Computed values

At the r2SCAN with spin–orbit coupling level, Sc<sub>4</sub>ZrCo [#12] shows a μ<sub>orb</sub> of Zr (spins ∥ b) of -0.009 Bohr magnetons and a μ<sub>orb</sub> of Co (spins ∥ b) of 0.040 Bohr magnetons.
According to GGA-PBEsol, InAl2N3 [I-4m2] (-0.5% biaxial strain in the (001) plane) has an atomic volume of 12 Å^3/atom.
According to r²SCAN, Mg2Rh6N [Fm-3m] has an average Bader volume of Mg of 5.1 Å³, an average Bader volume of Rh of 17.3 Å³ and an average Bader volume of N of 7.0 Å³.
At the r²SCAN level, RaNa<sub>2</sub>SiS<sub>4</sub> [#121] shows a median energy of optical excitations of 7.301 eV.
According to r2SCAN+rVV10, La<sub>7</sub>CoBr<sub>12</sub> [#148] has a largest magnetic moment from the spin density integrated over an atomic sphere of 0.91 Bohr magnetons.
At the rVV10 level, a sheet of TiGeTe4 [Cmc21] (1 layer) shows a cleaving energy of 0.5 J/m².
According to r2SCAN+rVV10, MgMn<sub>3</sub>Se<sub>4</sub> [#31] (calculated at 300 K) has an intragranular κ<sub>lat</sub> along the a axis (grain size 100 nm) of 3.8 W/mK, a b-axis lattice thermal conductivity of a single 100 nm grain of 3.6 W/mK and a lattice contribution to the thermal conductivity along c within one grain of size 100 nm of 4.0 W/mK.
At the r²SCAN level, Sc<sub>2</sub>CuGa<sub>3</sub> [#69] shows a Sc 3d projected DOS at the Fermi level (states/eV per Sc atom) of 1.17, a Cu 3d projected DOS at the Fermi level (states/eV per Cu atom) of 0.18, a Ga 4s projected DOS at the Fermi level (states/eV per Ga atom) of 0.018 and a Ga 4p projected DOS at the Fermi level (states/eV per Ga atom) of 0.28.
According to r²SCAN, SrCu<sub>3</sub>S<sub>3</sub> [#176] has a size of the Cu NMR quadrupolar coupling C<sub>Q</sub> of 25.6 MHz, a highest nuclear quadrupole resonance frequency of copper of 13.3 MHz, a S-site V<sub>zz</sub> of -5.77 ×10²¹ V/m², an EFG asymmetry (S) of 0.57, a size of the S NMR quadrupolar coupling C<sub>Q</sub> of 9.69 MHz and a highest nuclear quadrupole resonance frequency of sulfur of 5.09 MHz.
At the r²SCAN level, Ba<sub>2</sub>MgAg<sub>3</sub>Ga<sub>4</sub> [#115] shows an optical absorption per unit volume of a small spherical particle in water between 400 and 700 nm of 29 μm²/μm³ and an optical absorption per unit volume of a small spherical particle in water between 700 and 1350 nm of 4.9 μm²/μm³.
According to GGA-PBEsol, Ta2Mn3Au [P63/mmc] has a D<sub>calc</sub> of 14.61 g/cm³, a mean nearest-neighbour distance of 2.461 angstrom, a cell parameter a of 4.809 angstrom, a cell parameter along the c axis of 8.217 angstrom and an avg. NN distance at the Ta site (16 neighbors) of 2.887 angstrom.
According to r2SCAN+rVV10, Mo2SiSe2S4 [P-3m1] has an atomic volume of 19 Å^3/atom.
According to r2SCAN+rVV10, KNa<sub>2</sub>TlI<sub>4</sub> [#10] has a K 3p PDOS per atom integrated over occupied states of 6.0, a centre of gravity of the occupied K 3p states with respect to the top of the valence band of -13.00 eV, a Tl 6s PDOS per atom integrated over occupied states of 2.0, a centre of gravity of the occupied Tl 6s states with respect to the top of the valence band of -3.87 eV, a Tl 6p PDOS per atom integrated over occupied states of 1.0 and an I 5p PDOS per atom integrated over occupied states of 5.6.
According to r²SCAN, CaCuAl6 [P4/mmm] has a bulk modulus B<sub>0</sub> of 76 GPa.
According to r²SCAN, GaAlAs<sub>2</sub>Sb<sub>4</sub> [#8] has a D<sub>calc</sub> of 5.952 g/cm³, a mean nearest-neighbour distance of 2.678 angstrom, a cell parameter a of 13.68 angstrom, a b-axis lattice constant of 5.626 angstrom, a cell parameter along the c axis of 5.706 angstrom and a cell angle beta (conventional cell) of 111.2 °.
At the r²SCAN level, YCu3Ga2 [Cmmm] shows a density of states at the Fermi level of 0.34 per eV per atom.